Q: What does evGW0 from r²SCAN give for Mg$_2$PbAs$_2$ (space group P$\bar{3}$m1, No. 164)?
A: The E$_g$^dir (evGW₀) is 1.09 eV.